Simulation summary

formula  symmetry  functional  remark  result
SrPb3Br8  R-3m  HSE  -  computed lowest direct bandgap 3.82 eV; computed electronic band gap Eg with SOC included 3.10 eV; computed spin-orbit-corrected direct band-gap energy 3.28 eV
orthorhombic SmAlO3  -  HSE  4f levels left out  computed lowest direct bandgap 6.21 eV